DFT results

* TiAlN in I-4m2: PET-OMAD-S (machine-learned potential) volume of the unit cell 139.4 Å³, number of atoms in the cell 12, volume per atom 11.62 Å³